Formula & Space group & Functional & Result \\
\hline
Sc4NiPt2Pd & R-3m & PET-OMat-S (machine-learned potential) & volume 17.5 Å³/atom \\
monoclinic V6P2N & C2/m & DFT (r2SCAN) & elastic constant (C11) 301 GPa; elastic constant (C12) 175 GPa; elastic constant (C13) 175 GPa; elastic constant (C22) 339 GPa; elastic constant (C23) 136 GPa; elastic constant (C33) 438 GPa \\